Computed values

Within r²SCAN, Ni3MgGe2 (P63/mmc) is found to have a mean atoms-in-molecules (AIM) basin volume for Mg of 5.4 Å3, a mean atoms-in-molecules (AIM) basin volume for Ni of 13.6 Å3 and a mean atoms-in-molecules (AIM) basin volume for Ge of 16.1 Å3.